[evGW0] Ca2Ga2Se2S3 (P-3m1, #164): theoretical bandgap energy = 2.7 eV